r²SCAN+rVV10 run on monoclinic C36H36N2O3Zn (C2) finished: field gradient Vzz (N) = 4.67 ×10²¹ V/m², field gradient's asymmetry (N) = 0.45, quadrupole coupling size (N) = 2.31 MHz, highest NQR line (N) = 1.99 MHz, field gradient Vzz (Zn) = -8.84 ×10²¹ V/m², field gradient's asymmetry (Zn) = 0.09
r2SCAN run on hexagonal Y3CuAl3Sn2 (P-62m) finished: field gradient Vzz (Al) = 1.29 ×10²¹ V/m², field gradient's asymmetry (Al) = 0.52, quadrupole coupling size (Al) = 4.59 MHz, highest NQR line (Al) = 1.31 MHz, field gradient Vzz (Sn) = -14.7 ×10²¹ V/m², field gradient's asymmetry (Sn) = 0.00
r2SCAN run on RbBe2InF8 (C2/m) finished: field gradient Vzz (Rb) = -3.92 ×10²¹ V/m², field gradient's asymmetry (Rb) = 0.32, quadrupole coupling size (Rb) = 12.6 MHz, highest NQR line (Rb) = 6.43 MHz, field gradient Vzz (Be) = -0.44 ×10²¹ V/m², field gradient's asymmetry (Be) = 0.12
r²SCAN+rVV10 run on monoclinic CsAg3Se2 (C2/m) finished: field gradient Vzz (Cs) = -5.61 ×10²¹ V/m², field gradient's asymmetry (Cs) = 0.08, quadrupole coupling size (Cs) = 0.466 MHz, highest NQR line (Cs) = 0.100 MHz
r2SCAN run on orthorhombic SrCu6Zn6 (Immm) finished: field gradient Vzz (Sr) = 4.05 ×10²¹ V/m², field gradient's asymmetry (Sr) = 0.04, quadrupole coupling size (Sr) = 29.9 MHz, highest NQR line (Sr) = 4.97 MHz
r2SCAN run on orthorhombic Ca2SnGeN4 (Pmn21) finished: field gradient Vzz (Ge) = -3.39 ×10²¹ V/m², field gradient's asymmetry (Ge) = 0.08, quadrupole coupling size (Ge) = 16.1 MHz, highest NQR line (Ge) = 2.68 MHz
r2SCAN run on monoclinic Pb3(IO3)2Cl4 (C2/c) finished: field gradient Vzz (I) = -52.5 ×10²¹ V/m², field gradient's asymmetry (I) = 0.02, quadrupole coupling size (I) = 874 MHz, highest NQR line (I) = 262 MHz
r2SCAN run on rhombohedral CsTl2Sc3F12 (R-3m) finished: field gradient Vzz (Cs) = 4.52 ×10²¹ V/m², field gradient's asymmetry (Cs) = 0.00, quadrupole coupling size (Cs) = 0.375 MHz, highest NQR line (Cs) = 0.080 MHz, field gradient Vzz (Tl) = -15.6 ×10²¹ V/m², field gradient's asymmetry (Tl) = 0.00
r²SCAN+U run on tetragonal Ba2LaFe3O8 (P4/mmm) finished: field gradient Vzz (Ba) = 4.62 ×10²¹ V/m², field gradient's asymmetry (Ba) = 0.00, quadrupole coupling size (Ba) = 26.4 MHz, highest NQR line (Ba) = 13.2 MHz, field gradient Vzz (La) = -8.08 ×10²¹ V/m², field gradient's asymmetry (La) = 0.00
r2SCAN run on tetragonal La5Co2Sb (I4/mcm) finished: field gradient Vzz (Co) = 3.66 ×10²¹ V/m², field gradient's asymmetry (Co) = 0.50, quadrupole coupling size (Co) = 37.2 MHz, highest NQR line (Co) = 7.76 MHz, field gradient Vzz (Sb) = -0.99 ×10²¹ V/m², field gradient's asymmetry (Sb) = 0.93
r2SCAN run on orthorhombic GdY2SbO7 (Cmcm) finished: field gradient Vzz (Sb) = 13.5 ×10²¹ V/m², field gradient's asymmetry (Sb) = 0.29, quadrupole coupling size (Sb) = 177 MHz, highest NQR line (Sb) = 52.2 MHz
r2SCAN run on Y5Mg5Fe4Al12Si6 (P4/mmm) finished: field gradient Vzz (Fe) = -3.63 ×10²¹ V/m², field gradient's asymmetry (Fe) = 0.74
r2SCAN run on CrFe2AlB4 (Pmmm) finished: field gradient Vzz (Al) = -1.19 ×10²¹ V/m², field gradient's asymmetry (Al) = 0.61, quadrupole coupling size (Al) = 4.21 MHz, highest NQR line (Al) = 1.19 MHz
r2SCAN run on orthorhombic Sc6MnGa5 (Immm) finished: field gradient Vzz (Mn) = 3.54 ×10²¹ V/m², field gradient's asymmetry (Mn) = 0.20, quadrupole coupling size (Mn) = 28.2 MHz, highest NQR line (Mn) = 8.40 MHz
r2SCAN run on LaPdAu4 (P-6m2) finished: field gradient Vzz (La) = 12.7 ×10²¹ V/m², field gradient's asymmetry (La) = 0.00, quadrupole coupling size (La) = 63.4 MHz, highest NQR line (La) = 13.6 MHz, field gradient Vzz (Pd) = -7.28 ×10²¹ V/m², field gradient's asymmetry (Pd) = 0.00
r²SCAN+rVV10 run on orthorhombic K2GeBr4 (Fdd2) finished: field gradient Vzz (K) = 1.12 ×10²¹ V/m², field gradient's asymmetry (K) = 0.73, quadrupole coupling size (K) = 1.63 MHz, highest NQR line (K) = 0.887 MHz, field gradient Vzz (Ge) = 8.17 ×10²¹ V/m², field gradient's asymmetry (Ge) = 0.64
r²SCAN+rVV10 run on orthorhombic Ba7Se5S (Cmcm) finished: field gradient Vzz (S) = 1.78 ×10²¹ V/m², field gradient's asymmetry (S) = 0.30, quadrupole coupling size (S) = 2.98 MHz, highest NQR line (S) = 1.51 MHz
r2SCAN run on tetragonal La2Pd3PtSi4 (P-4m2) finished: field gradient Vzz (La) = 2.72 ×10²¹ V/m², field gradient's asymmetry (La) = 0.51, quadrupole coupling size (La) = 13.5 MHz, highest NQR line (La) = 2.82 MHz
r2SCAN run on monoclinic Li2ThS3 (C2/m) finished: field gradient Vzz (Th) = 8.20 ×10²¹ V/m², field gradient's asymmetry (Th) = 0.11, quadrupole coupling size (Th) = 616 MHz, highest NQR line (Th) = 184 MHz
r2SCAN run on tetragonal La5Cu2Ge (I4/mcm) finished: field gradient Vzz (Cu) = -3.89 ×10²¹ V/m², field gradient's asymmetry (Cu) = 0.41, quadrupole coupling size (Cu) = 20.7 MHz, highest NQR line (Cu) = 10.6 MHz, field gradient Vzz (Ge) = -5.64 ×10²¹ V/m², field gradient's asymmetry (Ge) = 0.00
r²SCAN+rVV10 run on tetragonal PaCl4F (I4/m) finished: field gradient Vzz (F) = 6.34 ×10²¹ V/m², field gradient's asymmetry (F) = 0.00
r2SCAN run on monoclinic LaZn11Ga (C2/m) finished: field gradient Vzz (La) = 2.57 ×10²¹ V/m², field gradient's asymmetry (La) = 0.46, quadrupole coupling size (La) = 12.8 MHz, highest NQR line (La) = 2.69 MHz, field gradient Vzz (Ga) = -3.28 ×10²¹ V/m², field gradient's asymmetry (Ga) = 0.47
r2SCAN run on trigonal silver hexafluorotantalate (P-31c) finished: field gradient Vzz (F) = 5.10 ×10²¹ V/m², field gradient's asymmetry (F) = 0.18
r2SCAN run on trigonal Ac2H2SeS (P-3m1) finished: field gradient Vzz (Ac) = 20.3 ×10²¹ V/m², field gradient's asymmetry (Ac) = 0.00, field gradient Vzz (H) = -0.35 ×10²¹ V/m², field gradient's asymmetry (H) = 0.00, quadrupole coupling size (H) = 0.024 MHz, highest NQR line (H) = 0.018 MHz
r2SCAN run on tetragonal CaRhAs2 (P4/nmm) finished: field gradient Vzz (Ca) = -1.17 ×10²¹ V/m², field gradient's asymmetry (Ca) = 0.00, quadrupole coupling size (Ca) = 1.16 MHz, highest NQR line (Ca) = 0.248 MHz, field gradient Vzz (Rh) = 1.38 ×10²¹ V/m², field gradient's asymmetry (Rh) = 0.00
r2SCAN run on rhombohedral La2Fe2Ni15 (R-3m) finished: field gradient Vzz (La) = 8.01 ×10²¹ V/m², field gradient's asymmetry (La) = 0.00, quadrupole coupling size (La) = 39.9 MHz, highest NQR line (La) = 8.55 MHz, field gradient Vzz (Fe) = -0.49 ×10²¹ V/m², field gradient's asymmetry (Fe) = 0.00
r2SCAN run on monoclinic SrAgCuSe2 (C2/m) finished: field gradient Vzz (Cu) = 7.93 ×10²¹ V/m², field gradient's asymmetry (Cu) = 0.30, quadrupole coupling size (Cu) = 42.2 MHz, highest NQR line (Cu) = 21.4 MHz
r²SCAN+rVV10 run on monoclinic SrPtSb2 (P21/m) finished: field gradient Vzz (Sr) = 0.57 ×10²¹ V/m², field gradient's asymmetry (Sr) = 0.91, quadrupole coupling size (Sr) = 4.21 MHz, highest NQR line (Sr) = 0.652 MHz
r2SCAN run on Ta2WB2 (P4/mbm) finished: field gradient Vzz (B) = 0.25 ×10²¹ V/m², field gradient's asymmetry (B) = 0.38, quadrupole coupling size (B) = 0.243 MHz, highest NQR line (B) = 0.124 MHz
r²SCAN+rVV10 run on hexagonal WMo3Te2Se6 (P-6m2) finished: field gradient Vzz (W) = -11.2 ×10²¹ V/m², field gradient's asymmetry (W) = 0.00, field gradient Vzz (Te) = -14.3 ×10²¹ V/m², field gradient's asymmetry (Te) = 0.00
r2SCAN run on tetragonal Ti2Fe2Co2InAl (P-4m2) finished: field gradient Vzz (Fe) = -3.53 ×10²¹ V/m², field gradient's asymmetry (Fe) = 0.36, field gradient Vzz (Co) = 0.92 ×10²¹ V/m², field gradient's asymmetry (Co) = 0.49, quadrupole coupling size (Co) = 9.30 MHz, highest NQR line (Co) = 1.94 MHz
r²SCAN+U run on triclinic MgNiCo2O6 (P-1) finished: field gradient Vzz (Mg) = 1.38 ×10²¹ V/m², field gradient's asymmetry (Mg) = 0.64, quadrupole coupling size (Mg) = 6.66 MHz, highest NQR line (Mg) = 1.87 MHz, field gradient Vzz (Ni) = -2.04 ×10²¹ V/m², field gradient's asymmetry (Ni) = 0.61